Computed values

Within GGA-PBEsol, Hf4SiC2P (space group P-6m2) is found to have a near-Fermi-level density of states (DOS, window half-width ≈ 0.2 eV) of 0.329 states/eV per atom, a Voigt–Reuss–Hill shear modulus of 121.7 GPa, a Young's modulus E in the Hill approximation of 298.4 GPa, an elastic constant C11 of 308.8 GPa, an elastic constant C12 of 89.65 GPa and an elastic constant C13 of 126.2 GPa.